Computed values

Task: estimate the DFT (PBEsol) result for antimony at the tellurium position in Cs2I4Te (#139) (1 out of 4).
Answer: calculated max. energy gap near EF 0.776 eV and calculated HOMO-LUMO gap 0.776 eV